Calculated properties

- SnC2N4 (Pn-3m): WC unit cell volume 402.6 Å³, number of formula units Z 2, volume per atom 28.76 Å³
- SrCaBr3Cl (R3m): rev-vdW-DF2 unit cell volume (hexagonal axes) 554.5 Å³, number of formula units Z 3
- MgZnO2 (R-3m): WC unit cell volume (hexagonal axes) 115.3 Å³, number of formula units Z 3, volume per atom 9.605 Å³
- NbTa3C2 (C2/m): PET-MAD-S 1.6 (machine-learned potential) unit cell volume 333.3 Å³, number of formula units Z 4, volume per atom 13.89 Å³
- Y2IrRh (Fm-3m): PBEsol unit cell volume (16 atoms) 309.8 Å³, volume per atom 19.36 Å³
- alpha-BiB3O6 (C2): optB86b-vdW unit cell volume 222.0 Å³, number of formula units Z 2
- Ba3Ti2Se6 (I4/mmm): PBEsol unit cell volume 614.5 Å³, number of formula units Z 2
- Cs2NbOF5 (I4mm): PBEsol unit cell volume 384.4 Å³, number of formula units Z 2